{"compound": "ZnSnF6", "space_group": "R-3", "system": "at 300 K", "method": "r2SCAN", "upper cut-off frequency enclosing 50% of the integrated spectral thermal conductivity κ(ω) [cm^-1]": 60, "upper cut-off frequency enclosing 90% of the integrated spectral thermal conductivity κ(ω) [cm^-1]": 139}
{"compound": "Ti2Ag", "space_group": "I4/mmm", "system": "-1.5% uniaxial strain along [001]", "method": "EAM (force field)", "wavenumber of the lowest-lying optical phonon at the Brillouin zone centre (negative if imaginary) [cm^-1]": 116.3}